When monoclinic C10H8Br2CuN2 (C2/c) is calculated with r²SCAN+rVV10, the linear pressure coefficient of Eg is -16.1 meV/GPa, the calculated derivative of the band gap with respect to ln V is 0.24 eV, the calculated derivative of the smallest direct gap with respect to ln V is 0.80 eV, the normalized volume derivative of the magnetic moment, (V/M)(dM/dV) is 0.03 and the inverse volume compressibility is 14.7 GPa. When tetragonal Ga2MgS4 (I-4) is calculated with r²SCAN, the linear pressure coefficient of Eg is 88.3 meV/GPa, the calculated derivative of the band gap with respect to ln V is -3.88 eV, the calculated derivative of the smallest direct gap with respect to ln V is -3.88 eV and the inverse volume compressibility is 43.9 GPa. We ran r²SCAN on BiAsO4 (Cmcm) and found that its linear pressure coefficient of Eg is -14.5 meV/GPa, its calculated derivative of the band gap with respect to ln V is 0.78 eV, its calculated derivative of the smallest direct gap with respect to ln V is -1.45 eV and its inverse volume compressibility is 53.7 GPa.